DFT results

Q: What does r2SCAN+D3(BJ) give for a 2D sheet of orthorhombic In2 S3 (space group Pbam, no. 55) (2-layer-thick film)?
A: The surface electron affinity is 4.5 eV.

Q: What does LDA (VWN) give for tetragonal Ge2 La1 Rh2 (space group I4/mmm, no. 139)?
A: The calculated band gap is 0.0 eV.

Task: estimate the r2SCAN meta-GGA result for monoclinic C3 Ti4 (space group C2/m, no. 12).
Answer: elastic constant (C46) -10.9 GPa

Task: estimate the r2SCAN meta-GGA result for cubic Fe3 Ge1 (111) (space group Pm-3m, no. 221) (terminated by Fe3 Ge1 over Fe3 Ge1).
Answer: tensile surface stress averaged over directions 3.3 N/m

Task: estimate the r2SCAN meta-GGA result for D019 ZrNi3 (space group P63/mmc, no. 194).
Answer: unscreened plasma energy of free electrons 2.51 eV, least unscreened plasma energy over polarisations 2.22 eV, lowest plasmon 10.34 eV, sunlight absorbed by an opaque piece 40 %, daylight through a 10 nm film 13 % and width of hyperbolic range 0.00 eV

Task: estimate the r2SCAN meta-GGA result for tetragonal Mg1 P1 Pt5 (space group P4/mmm, no. 123).
Answer: rms displacement along one axis at 298 K (Mg) 0.082 Å, rms displacement along one axis at 298 K (Pt) 0.067 Å and rms displacement along one axis at 298 K (P) 0.069 Å

Q: What does SevenNet-l3i5 (machine-learned potential) give for tetragonal As1 La1 Pd1 (space group I41md, no. 109)?
A: The lowest optical phonon at the zone centre (negative if imaginary) is 32.33 cm⁻¹.

Task: estimate the r2SCAN+rVV10 result for the (11-25) surface of In3W2Se7 (space group P-6) (remark: may be polar).
Answer: surface energy 0.7 J/m²

Q: What does r2SCAN+rVV10 give for HgZnSe2 (space group P-4m2)?
A: The shear modulus is 18.7 GPa, the Young's modulus is 50.9 GPa, the Poisson ratio is 0.36, the density is 6.90 g/cm³, the hydrostatic bulk modulus is 60.0 GPa and the universal anisotropy index is 0.88.

Q: What does r2SCAN meta-GGA give for orthorhombic Ga4 Ni1 Y1 (space group Cmcm, no. 63)?
A: The calculated band gap is 0.0 eV.

Q: What does PBEsol+DMFT at 600 K give for Ga2VO4 (space group P4122) (double counting: following, bands: pbesol, kelvin: 600)?
A: The magnetic ions' share of the states at the poorer edge of the gap by DMFT, taken as 0 if there is no gap or a wide band sets it is 0.00 %.

Q: What does r2SCAN meta-GGA give for elpasolite Rb2NaAlF6 (space group Fm-3m)?
A: The rms displacement along one axis at 298 K (Rb) is 0.108 Å, the rms displacement along one axis at 298 K (Na) is 0.106 Å, the rms displacement along one axis at 298 K (Al) is 0.083 Å and the rms displacement along one axis at 298 K (F) is 0.110 Å.

Q: What does r2SCAN meta-GGA give for tetragonal Al1 Cu2 Ge1 Mn4 (space group I4mm, no. 107)?
A: The shear modulus is 47 GPa and the Young's modulus is 122 GPa.

Q: What does r2SCAN meta-GGA give for tetragonal Bi1 Hf1 Pd2 (space group P4/mmm, no. 123)?
A: The wavelength (dip in reflectance) is 470 nm and the reflectance (dip in reflectance) is 47 %.

Task: estimate the r2SCAN+rVV10 result for trigonal Mo1 S2 Se6 W3 (space group P3m1, no. 156) (at 600 kelvin).
Answer: lattice thermal conductivity (a) 34 W/(m K), lattice thermal conductivity (b) 34 W/(m K) and lattice thermal conductivity (c) 0.72 W/(m K)

Q: What does r2SCAN+U give for Ba2NiOsO6 (space group Fm-3m)?
A: The interband ε2 (3 eV) is 5.3 and the interband ε2 (5 eV) is 0.64.